Calculated properties

monoclinic HfO<sub>2</sub>, hafnium-site magnesium next to hafnium-site strontium
functional: r2SCAN meta-GGA
remark: the host may rearrange around Mg_Hf–Sr_Hf(0); the host may rearrange around Mg_Hf–Sr_Hf(-2)
transition level above valence band (0/-2): 0.37 eV

YSi<sub>3</sub>N<sub>5</sub> [P2<sub>1</sub>2<sub>1</sub>2<sub>1</sub>], nitrogen-on-silicon antisite defect, on the 4a site, fractional coordinates 0.03, 0.66, 0.84
functional: r²SCAN with HSE06 band edges
remark: further charges may be stable
transition level above valence band (+1/0): 2.26 eV
transition level below conduction band (+1/0): 2.88 eV
transition level above valence band (0/-1): 3.08 eV
transition level below conduction band (0/-1): 2.06 eV

HgInAsSe [R3m], indium-site magnesium
functional: HSE06 hybrid DFT
transition level above valence band (0/-1): 0.02 eV
transition level below conduction band (0/-1): 0.18 eV

C-type Y<sub>2</sub>O<sub>3</sub>, yttrium-site germanium next to yttrium-site germanium
functional: r2SCAN meta-GGA
remark: some electrons of Ge_Y–Ge_Y(-4) may be the host's own; the host may rearrange around Ge_Y–Ge_Y(-4)
transition level above valence band (-2/-4): 4.42 eV

BaTe<sub>2</sub> [I4/mcm], tellurium-site iodine
functional: HSE06 hybrid DFT
transition level above valence band (+1/0): 0.29 eV
transition level below conduction band (+1/0): 0.83 eV
transition level above valence band (0/-1): 0.60 eV
transition level below conduction band (0/-1): 0.52 eV

Li5TaO5 [C2/m], Ta on Li's site, site 4i at 0.29 0 0.15
functional: DD-RSH-CAM
remark: further charges may be stable
transition level above valence band (0/-1): 6.16 eV
transition level below conduction band (0/-1): 1.14 eV

LiCaTmF<sub>6</sub> [P4<sub>2</sub>nm], calcium-on-thulium antisite defect
functional: r²SCAN with HSE06 band edges
remark: further charges may be stable; 4f levels left out
transition level above valence band (0/-1): 2.97 eV
transition level below conduction band (0/-1): 6.28 eV

PdF<sub>4</sub> [Fdd2], native fluorine interstitial
functional: HSE06 hybrid DFT
transition level above valence band (+1/0): 0.64 eV
transition level below conduction band (+1/0): 2.34 eV
transition level above valence band (0/-1): 2.31 eV
transition level below conduction band (0/-1): 0.67 eV

Sc2O2S [P63/mmc], N on S's site
functional: HSE06 hybrid DFT
transition level above valence band (0/-1): 1.28 eV
transition level below conduction band (0/-1): 1.91 eV

ferroelectric LiNbO3 [R3c], Ta on Li's site
functional: r²SCAN with HSE06 band edges
remark: further charges may be stable
transition level above valence band (+4/+3): 4.10 eV
transition level below conduction band (+4/+3): 0.93 eV

SrGe<sub>2</sub>P<sub>2</sub> [P4<sub>2</sub>mc], strontium vacancy defect, on the 2a site, fractional coordinates 0, 0, 0
functional: r²SCAN with HSE06 band edges
transition level above valence band (0/-1): 0.01 eV
transition level below conduction band (0/-1): 1.11 eV
transition level above valence band (-1/-2): 0.05 eV
transition level below conduction band (-1/-2): 1.07 eV

Mg<sub>3</sub>WN<sub>4</sub> [Pmn2<sub>1</sub>], native magnesium interstitial
functional: HSE06 hybrid DFT
transition level above valence band (+2/+1): 3.52 eV
transition level below conduction band (+2/+1): 1.31 eV

K<sub>2</sub>ThSeS<sub>2</sub> [C2/m], sulfur vacancy defect
functional: HSE06 hybrid DFT
remark: further charges may be stable
transition level above valence band (+2/+1): 2.22 eV
transition level below conduction band (+2/+1): 1.44 eV
transition level above valence band (+1/0): 3.12 eV
transition level below conduction band (+1/0): 0.55 eV

Ba<sub>3</sub>Zr<sub>2</sub>O<sub>7</sub> [I4/mmm], zirconium vacancy defect
functional: r²SCAN with HSE06 band edges
remark: further charges may be stable
transition level above valence band (-3/-4): 1.95 eV
transition level below conduction band (-3/-4): 2.74 eV

Ba<sub>3</sub>Al<sub>2</sub>F<sub>12</sub> [Pnnm], native aluminum interstitial
functional: r²SCAN with HSE06 band edges
transition level above valence band (+3/+2): 5.12 eV
transition level below conduction band (+3/+2): 4.09 eV
transition level above valence band (+2/+1): 5.89 eV
transition level below conduction band (+2/+1): 3.32 eV
transition level above valence band (+1/0): 7.63 eV
transition level below conduction band (+1/0): 1.58 eV

monoclinic ZrO2 [P21/c], Ca on Zr's site next to Ta on Zr's site
functional: HSE06 hybrid DFT
remark: the host may rearrange around Ca_Zr–Ta_Zr(+1)
transition level above valence band (+1/-1): 1.09 eV
transition level below conduction band (+1/-1): 4.11 eV